{"formula": "Ca4SbAsSe", "sg": "P3m1", "xc": "GGA-PBEsol", "cell volume [Å³]": 225.0, "number of formula units Z": 1}
{"formula": "tetragonal Ti-Ni-Co compound TiNiCo2", "sg": "P4/mmm, tetragonal", "xc": "SevenNet-l3i5 (machine-learned potential)", "remark": "doubtful: it relaxed to a cell whose proportions differ from the given one's by over 8%", "cell volume (4 atoms) [Å³]": 46.58}
{"formula": "Ga2Al2AsSb3", "sg": "Pm", "xc": "r²SCAN", "cell volume [Å³]": 219.6, "number of formula units Z": 1}
{"formula": "hexagonal zirconium molybdenum nitride (ZrMo2N3)", "sg": "P6_322, hexagonal", "xc": "PET-OMat-S (machine-learned potential)", "cell volume [Å³]": 129.7, "number of atoms in the cell": 12}
{"formula": "orthorhombic rubidium silver niobium telluride (Rb2AgNbTe4)", "sg": "Fddd, orthorhombic", "xc": "r2SCAN+rVV10", "cell volume (64 atoms) [Å³]": 2390, "volume per atom [Å³]": 37.35}
{"formula": "tetragonal Al5Ru12Zr9Rb2Sb2", "sg": "P-4m2, tetragonal", "xc": "r²SCAN", "cell volume (Z = 1) [Å³]": 581.4}
{"formula": "trigonal Mg2CaAsSb", "sg": "P3m1, trigonal", "xc": "HSE", "cell volume [Å³]": 129.4, "number of formula units Z": 1}
{"formula": "orthorhombic copper nickel oxide (Cu2NiO4)", "sg": "Pmma, orthorhombic", "xc": "r²SCAN", "cell volume (Z = 2) [Å³]": 137.1, "volume per atom [Å³]": 9.790}